First-principles data

DFT-r2SCAN gives MnPd15Sn4 (P4/mmm) an energy above the convex hull of 9 meV per atom, a cohesive energy per atom of 4.35 eV per atom, a density of states at the Fermi energy of 0.43 per eV per atom, a γ_band of 20.2 mJ/(mol K²), a theoretical density of 11.17 g/cm^3 and an E_form (SOC) of -0.459 eV per atom.
DFT-r2SCAN predicts that PdSn with 2/12 substitution of Sn atoms by In has a relative formation volume of -8.36 %, an energy of formation ΔEf of -0.576 eV/atom and an energy relative to the lowest-energy decomposition products of -0.0010 eV/atom.